DFT results

In the lab, ZnTe (zincblende, F-43m) shows a surface electron affinity of 3.53 eV (300 K). According to HSE06, the (10-10) surface of ZnTe [P6422] (ending in half a plane of Zn2Te2 over ZnTe, from the bulk band edges) has a surface EA of 3.91 eV.

At the r²SCAN+SOC level, a (010)-oriented surface of orthorhombic ScAuSnS2Se [Cmcm, No. 63] (21.0 Å thick film) shows a surface EA of 3.97 eV.

At the HSE06 level, a (010)-oriented surface of monoclinic CuSnBiSe3 [P21/m, No. 11] (8.1 Å thick film) shows a surface EA of 4.27 eV.

At the HSE06 level, the (10-1) surface of NaPTeO5 [P-1] (ending in Na over O, from the bulk band edges) shows a surface EA of 0.45 eV.

According to HSE06, a (001)-oriented surface of monoclinic LiBS2O8 [Pc, No. 7] (half a plane of O termination above half a plane of O and S, from the bulk band edges) has a surface EA of 2.29 eV.

According to rev-vdW-DF2, a (11-20)-oriented surface of trigonal CdZn2Se2Te [P3m1, No. 156] (8.4 Å thick film) has a surface EA of 3.98 eV.

According to r2SCAN, a (010)-oriented surface of monoclinic Ba2TiO4 [P21/c, No. 14] (half a plane of Ba2O2 termination above Ba, 2 O, Ti, O, O, Ti, 2 O, Ba and Ba2O2, from the bulk band edges) has a surface EA of -0.28 eV.

At the r²SCAN+rVV10 level, the (013) surface of Ba2ZnS3 [Pnma] (ending in Zn over Ba, from the bulk band edges) shows a surface EA of 2.20 eV.

At the SCAN+rVV10 level, a (110)-oriented surface of cubic TiRhAs [F-43m, No. 216] (8.2 Å thick film) shows a surface EA of 4.11 eV.

According to HSE06, a (11-20)-oriented surface of rhombohedral MgSc2SnO6 [R3, No. 146] (O termination above 2 O, from the bulk band edges) has a surface EA of 2.78 eV.

At the r²SCAN+rVV10 level, a (110)-oriented surface of tetragonal Ga2TeS2 [I41md, No. 109] (Ga termination above half a plane of S and Te, from the bulk band edges) shows a surface EA of 3.38 eV.

At the r²SCAN+D4 level, a (11-20)-oriented surface of hexagonal LiO [P-6m2, No. 187] (9.3 Å thick film) shows a surface EA of 2.16 eV.

According to r²SCAN+rVV10, a (11-20)-oriented surface of hexagonal K6CoS4 [P63mc, No. 186] (K termination above KS, from the bulk band edges) has a surface EA of 0.60 eV.

According to r²SCAN+U+rVV10, the (110) surface of C20H28CoNa2O26 [P-1] (ending in HO3 over CH5O, from the bulk band edges) has a surface EA of 4.15 eV.

At the HSE06 level, a (100)-oriented surface of elpasolite Rb2KFeF6 (KFeF4 termination above F, from the bulk band edges) shows a surface EA of 2.29 eV.

According to r²SCAN+rVV10, a (100)-oriented surface of tetragonal SeO2 [P42/mbc, No. 135] (O termination above SeO2, from the bulk band edges) has a surface EA of 4.47 eV.